Calculated properties

Crystal, Symmetry, System, Functional, "Proportion of states on the magnetic ions at the poorer edge of the DMFT band gap, defined as 0 if the gap is absent or set by a broad band [%]"
Pd8Pb, I4/mmm, "double counting: fixed, bands: pbesol, kelvin: 600", PBEsol+DMFT at 600 K with a fixed double counting, 0.00